Simulation summary

Q: What does DFT-PBEsol give for BaMgAsF in P4/nmm?
A: The lowest zone-center optical phonon frequency (negative if imaginary) is 67.43 cm^-1, the average lattice thermal conductivity at 300 K is 4.657 W/(m K), the lattice thermal conductivity κ_⊥ (normal to c) at 300 K is 5.702 W/(m K) and the isotropic average of the lattice thermal conductivity tensor at 300 K in the absence of isotopic disorder is 4.782 W/(m K).

Q: What does r2SCAN+rVV10 give for the potassium sodium gold antimonide KNa3Au2Sb2 in Pm?
A: The mean Bader effective charge Q_B of K is 0.73 e, the mean Bader effective charge Q_B of Na is 0.82 e, the mean Bader effective charge Q_B of Au is -0.69 e and the mean Bader effective charge Q_B of Sb is -0.91 e.

Q: What does r2SCAN+U give for In2CrSbO8 in Cmmm?
A: The formation enthalpy is -1.73 eV per atom.

Task: estimate the r2SCAN+rVV10 result for the platinum vanadium selenide Pt2VSe3 in P2_1/m.
Answer: largest local spin moment inside an integration sphere 0.90 μ_B

Q: What does DFT-r2SCAN give for the FeB-type YPt(210) surface in Pnma (terminated by Pt over Y)?
A: The outward relaxation of surface Pt atoms relative to the slab center is -0.18 Å.

Q: What does r2SCAN, with independent particles give for Ta2Ru5SiB2 in P4/mbm?
A: The imaginary part of the film's refractive index at 248 nm is 2.89 and the optical constant n of the film at a wavelength of 248 nm is 2.64.

Q: What does DFT-PBEsol give for CaGeTe2 in P4/mmm?
A: The bulk modulus K is 47 GPa.

Task: estimate the r2SCAN-L result for NbMoSSe3 in P3m1 (remark: doubtful: it includes the strain energy of another functional's geometry).
Answer: formation enthalpy -0.86 eV per atom

Task: estimate the r2SCAN+rVV10 result for LaCuO2 (11-20) with a LiNbO3 (11-20) overlayer.
Answer: interface separation energy 1.07 J m⁻², shortest interatomic distance across the interface 2.01 Å and interface dipole potential step ΔV 1.79 eV

Q: What does DFT-r2SCAN give for the sodium lead vanadium oxide NaPbVO5 in C2/c?
A: The mean Bader basin volume V_Bader of Na is 9.2 Å^3, the mean Bader basin volume V_Bader of Pb is 13.7 Å^3, the mean Bader basin volume V_Bader of V is 7.5 Å^3 and the mean Bader basin volume V_Bader of O is 16.3 Å^3.

Task: estimate the r2SCAN with HSE06 band edges result for a Sb atom occupying a Ge lattice site in La3CuGeS7 in P6_3 (in the growth environment that most promotes this defect).
Answer: formation energy (charge +1, Fermi level at VBM) -0.91 eV, formation energy (charge 0, Fermi level at VBM) 0.68 eV and formation energy (charge -1, Fermi level at VBM) 2.42 eV

Q: What does DFT-r2SCAN give for elpasolite Cs2KInF6 in Fm-3m?
A: The average volume per atom is 19.9 Å^3/atom.